Simulation summary

Q: What does r2SCAN+U+rVV10 give for AgCrBr4 [P2/m]?
A: The valence band DOS mass is 2.7 m_e, the hole effective density of states (Nv) at 300 K is 1.1e+20 per cm³ and the energy offset ΔE to the next same-spin valence band is 0.02 eV.